DFT results

## Tl in Ag at 395 °C and −1.3 GPa
PBEsol energies in the five-frequency model results
remark: positive pressure is hydrostatic tension
Q (impurity diffusion): 1.75 eV